Computed values

When AlGe2Si2As (P3m1, #156) is calculated with r2SCAN with spin-orbit coupling, the ΔE_valley (VBM, r2SCAN) is 0.000 meV.